Sr₂RhO₂S₂ [Imm2, No. 44]; PBE; conventional cell volume 261.7 Å³; number of formula units Z 2
dolomite-type BaB₂SnO₆; WC; conventional cell volume (hexagonal axes) 390.9 Å³; number of formula units Z 3